DFT results

* AlBP₂ (R3m): GGA-PBEsol a-axis lattice constant 3.504 Å, c-axis length 17.84 Å, ρ 2.619 g/cm^3, mean nearest-neighbor separation 2.076 Å, min. B–1NN distance 1.965 Å, largest B–ligand distance in the first coordination shell 2.111 Å
* 1T-titanium ditelluride: r2SCAN+rVV10, for the best-conducting or the mean polarisation lowest plasmon energy (best-conducting or mean polarization) 17.73 eV